Simulation summary

rVV10 predicts that a sheet of PtTe<sub>2</sub> (C2/m, no. 12) (3 layers thick) has a cleaving energy of 0.52 J/m2.
HSE06+D3 predicts that a sheet of BiSb<sub>3</sub>S<sub>2</sub>Te<sub>4</sub> (Pm, no. 6) (1 layer thick) has a cleaving energy of 0.23 J/m2.